compound	symmetry	method	result
Al$_5$GaRh$_6$	Cmmm	r2SCAN meta-GGA	shortest Rh–Al distance 2.57 angstrom; shortest Rh–Ga distance 2.58 angstrom
PbCaSrCl$_6$	P4$_2$nm	r2SCAN+rVV10	shortest Ca–Cl distance 2.73 angstrom; shortest Sr–Cl distance 2.86 angstrom; shortest Pb–Cl distance 2.87 angstrom
La2AgBi4	P-4m2	r2SCAN+rVV10	shortest Ag–Bi distance 2.82 angstrom; d$_{NN}$(Bi–Bi) 3.28 angstrom; shortest La–Ag distance 3.31 angstrom
Zn$_5$Ag	Amm2	r2SCAN meta-GGA	d$_{NN}$(Zn–Zn) 2.68 angstrom; shortest Ag–Zn distance 2.70 angstrom
VNi$_3$S$_4$	P$\bar{4}$3m	r2SCAN meta-GGA	shortest V–S distance 2.19 angstrom; shortest Ni–S distance 2.25 angstrom
AlCaKF$_6$	Imma	r2SCAN meta-GGA	shortest Al–F distance 1.78 angstrom; shortest Ca–F distance 2.20 angstrom; shortest K–F distance 2.75 angstrom
Ba2Cu2Si	R-3m	r2SCAN+rVV10	shortest Cu–Si distance 2.43 angstrom; shortest Ba–Cu distance 3.12 angstrom
Dion–Jacobson Nb$_2$PrRbO$_7$	Imma	r2SCAN meta-GGA	shortest Nb–O distance 1.77 angstrom; shortest Pr–O distance 2.35 angstrom; shortest Rb–O distance 2.89 angstrom
Mn$_6$ScSi$_6$	P6/mmm	r2SCAN meta-GGA	d$_{NN}$(Si–Si) 2.42 angstrom; shortest Mn–Si distance 2.43 angstrom; shortest Sc–Si distance 2.70 angstrom
LuNbN2	P63/mmc	r2SCAN meta-GGA	shortest Nb–N distance 2.25 angstrom; shortest Lu–N distance 2.29 angstrom
KHo(SO$_4$)$_2$·H$_2$O	P2$_1$/c	r2SCAN meta-GGA	shortest H–O distance 0.97 angstrom; shortest S–O distance 1.46 angstrom; shortest Ho–O distance 2.28 angstrom; shortest K–O distance 2.69 angstrom
Ga$_2$Zn$_{15}$Sr$_2$	R$\bar{3}$m	r2SCAN meta-GGA	d$_{NN}$(Ga–Ga) 2.57 angstrom; d$_{NN}$(Zn–Zn) 2.59 angstrom; shortest Sr–Ga distance 3.15 angstrom
PuAc$_3$Rb$_3$O$_8$	R$\bar{3}$m	r2SCAN meta-GGA	shortest Pu–O distance 2.27 angstrom; shortest Ac–O distance 2.51 angstrom; shortest Rb–O distance 3.02 angstrom
ZnRhCa$_2$	Amm2	r2SCAN meta-GGA	shortest Rh–Zn distance 2.47 angstrom; shortest Ca–Rh distance 3.02 angstrom; shortest Ca–Zn distance 3.03 angstrom
ZrIn$_3$F$_7$	P1	r2SCAN+rVV10	shortest Zr–F distance 2.00 angstrom; shortest In–F distance 2.23 angstrom
Co$_5$VSc$_2$B$_2$	P4/mbm	r2SCAN meta-GGA	shortest Co–B distance 2.07 angstrom; shortest V–Co distance 2.49 angstrom; shortest Sc–B distance 2.51 angstrom